Calculated properties

- CaMoN₂O (P1, No. 1): r2SCAN mean net atomic charge of Ca from Bader analysis 1.58 e, mean net atomic charge of Mo from Bader analysis 2.41 e, mean net atomic charge of O from Bader analysis -1.28 e, mean net atomic charge of N from Bader analysis -1.36 e
- Ge₂Pd₃Y₂ (C2/m, No. 12): r2SCAN K_0 119 GPa
- As₈Sn₂Sr₄Th₃ (R3̄m, No. 166): r²SCAN+rVV10 K_0 58 GPa
- Ga₂N₂TaTi₃ (P3m1, No. 156): r2SCAN K_0 185 GPa
- orthorhombic platinum monogermanide (101)/hexagonal Ta₂GaC (0001) stack: r²SCAN+rVV10 separation work 4.31 J/m2, shortest nearest-neighbor distance across the interface 2.57 Å, contact potential difference Φ(PtGe) − Φ(Ta₂GaC) -0.08 eV
- F₈Hg₂MgNa (C2/m, No. 12): r2SCAN calculated band gap of the insulating spin channel 3.26 eV
- GaPO₄·H₂O (C2/c, No. 15): r2SCAN H NQCC (absolute value) 0.160 MHz, highest nuclear quadrupole resonance frequency of hydrogen 0.123 MHz, EFG V_zz (P) -1.31 ×10²¹ V/m², phosphorus electric field gradient (EFG) asymmetry parameter 0.78
- Ca₃Pd₂Sn₄ (C2/m, No. 12): r2SCAN real part of the dielectric constant at a wavelength of 633 nm 0.44, imaginary part of the relative permittivity at 633 nm 14